Calculated properties

RbHgScTe3 (Cmcm) by r2SCAN+rVV10 => modulus of the scandium nuclear quadrupole coupling e²Qq/h 13.6 MHz, frequency of the uppermost Sc NQR line 2.91 MHz
PbZrO4 (I41/a), neutral Zr vacancy by DFT-r2SCAN => change in net spin moment caused by a single vacancy 0.00 Bohr magnetons
GaNbO4 (C2/m) by DFT-r2SCAN => second-order elastic constant C11 267 GPa, second-order elastic constant C12 151 GPa, second-order elastic constant C13 126 GPa, second-order elastic constant C22 325 GPa, second-order elastic constant C23 112 GPa, second-order elastic constant C33 325 GPa
NaKTe (F-43m) by SCAN0 => theoretical band-gap energy 3.66 eV
Pm-3m RbGeI3(100) on C2/m Ga2O3(100) by r2SCAN+rVV10 with HSE06 band edges => band offset VBM(RbGeI3) − VBM(Ga2O3) 3.27 eV, band offset CBM(RbGeI3) − CBM(Ga2O3) -0.540 eV
rhombohedral BiAlO3 (R3c) by Hartree-Fock (remark: doubtful) => average volume per atom 11.6 Å³/atom
Cu3POSe3 (Cm), n-type conduction by HSE06 + SOC => Seebeck coefficient at 300 K and a carrier concentration of 1e+18 cm⁻³ -336 uV/K, Seebeck coefficient at 300 K and a carrier concentration of 1e+19 cm⁻³ -157 uV/K, Seebeck coefficient at 300 K and a carrier concentration of 1e+20 cm⁻³ -83 uV/K, Seebeck coefficient at 300 K and a carrier concentration of 1e+21 cm⁻³ -39 uV/K
Y3Co2Au (P4/mmm) by r2SCAN + SOC => m_orb(Co) for M ∥ c 0.056 Bohr magnetons, Co orbital moment for magnetization along the a axis 0.064 Bohr magnetons
tetragonal Mo2N(101)/cubic GaN(110) by r2SCAN+rVV10 (remark: this method failed a lab check: work of separation) => separation work 3.68 J/m2
ordered Cs0.5Rb1.5AuP (Pm) by r2SCAN + SOC => energy separation of the spin-split valence bands 0.00 meV, conduction band spin-splitting energy 6 meV, conduction-band spin-splitting coefficient α 0.30 eV Å
Ba5YO6 (C2/m), (131) face by r2SCAN+rVV10 => E_surf 0.53 J/m2
beta-B2O3 by G0W0 with the Bethe-Salpeter equation (from r2SCAN) => G0W0-BSE energy of the first direct exciton 11.39 eV, theoretical exciton binding energy Eb accounted for in the optical band gap 1.13 eV